DFT results

We ran r2SCAN+rVV10 on C30H24Cl2CuN4O2 (P-1) and found that its electrons per atom (filled shells, C 2p) is 2.7, its band centre from the valence band top (filled shells, C 2p) is -5.40 eV, its electrons per atom (filled shells, O 2p) is 4.6, its band centre from the valence band top (filled shells, O 2p) is -4.38 eV, its electrons per atom (filled shells, Cl 3p) is 5.6 and its band centre from the valence band top (filled shells, Cl 3p) is -1.82 eV.
When Si on Sb's site in K3Cd2SbO6 (C2/m) (in the growth that favours it most) is calculated with r2SCAN with HSE06 band edges (remark: further charges may be stable), the formation energy with Fermi level in mid gap is 3.61 eV.
When TiAlGe (Cmcm) is calculated with r²SCAN, the colour CIELAB (L*) is 78, the colour CIELAB (a*) is -1, the colour CIELAB (b*) is 2 and the colour CIELAB (C*) is 3.
When disodium peroxide (Immm) is calculated with AFQMC on cohesion (against r2SCAN), the correction by AFQMC to the cohesive energy is 0.02 eV per atom.
In the lab, unstrained ZnO (hexagonal) shows a refractive index of 2.01 (powder, pigment). We ran HSE06 on zinc monoxide (P3m1) (+1.2% uniaxial strain along [11-20]) and found that its reflectance at 589 nm is 11.88 %, its refractive index at 589 nm is 2.052, its extinction coefficient at 589 nm is 0.000, its refractive index at 193 nm is 1.888 and its extinction coefficient at 193 nm is 0.335.
We ran HSE06 on Sr4SiN4 (P-1) and found that its calculated least direct gap is 2.13 eV and its calculated band gap with spin-orbit coupling is 2.02 eV.
When SnO2 (Pbcn) is calculated with r²SCAN, the vibrational free energy (50 K) is 72 meV/atom, the vibrational free energy (100 K) is 71 meV/atom, the vibrational free energy (200 K) is 63 meV/atom, the vibrational free energy (298 K) is 48 meV/atom, the vibrational free energy (600 K) is -31 meV/atom and the vibrational free energy (1000 K) is -191 meV/atom.
When NbAu2Zn (P4/mmm) is calculated with r²SCAN, the field gradient Vzz (Nb) is 3.24 ×10²¹ V/m², the field gradient's asymmetry (Nb) is 0.00, the quadrupole coupling size (Nb) is 25.1 MHz, the highest NQR line (Nb) is 4.18 MHz, the field gradient Vzz (Zn) is -0.21 ×10²¹ V/m² and the field gradient's asymmetry (Zn) is 0.00.
We ran r2SCAN with HSE06 band edges on In_Cd in ordered CdSn0.5Ge0.5P2 (I-4) (site 2a at 0 0 0) (remark: further charges may be stable) and found that its transition level above valence band (+1/0) is 1.39 eV and its transition level below conduction band (+1/0) is 0.01 eV.
When TiFe2P2 (P-3m1) is calculated with r²SCAN, the shear modulus is 67.0 GPa, the Young's modulus is 170 GPa, the Poisson ratio is 0.27, the density is 5.41 g/cm³, the hydrostatic bulk modulus is 120 GPa and the universal anisotropy index is 0.56.
We ran r2SCAN+U on Ba3Fe2NbO9 (P-3m1) and found that its electrons per atom (filled shells, Ba 5p) is 5.9, its band centre from the Fermi level (filled shells, Ba 5p) is -10.74 eV, its electrons per atom (filled shells, Fe 3d) is 5.6, its band centre from the Fermi level (filled shells, Fe 3d) is -6.31 eV, its electrons per atom (filled shells, Nb 4d) is 2.6 and its band centre from the Fermi level (filled shells, Nb 4d) is -4.12 eV.
When Al_Zr in trizirconium tetranitride (Pnma) (site 4c at 0.07 0.25 0.12) is calculated with HSE06, the transition level above valence band (+3/-1) is 0.38 eV and the transition level below conduction band (+3/-1) is 1.60 eV.
As measured, AgSbS2 (phase not stated) has a formation enthalpy of -103 kJ/mol (298 K, EMF). We ran LDA on AgSbS2 (R-3m) and found that its energy of formation is -0.25 eV/atom.
We ran r2SCAN+rVV10 on tin(II) sulfate (Pnma) and found that its nearest neighbours (S–O) is 1.46 Å and its nearest neighbours (Sn–O) is 2.24 Å.
When NbMnFe4 (F-43m) is calculated with PBEsol, the current weighted mean free path at 300 K is 6.4 nm and the currents spin polarisation towards the majority is 42 %.
In experiments on BiOI (P4/nmm), the smallest direct gap is 1.94 eV (298 K, optical absorption). When tetragonal bismuth(III) oxyiodide (P4/nmm) is calculated with HSEsol, the calculated least direct gap is 2.66 eV.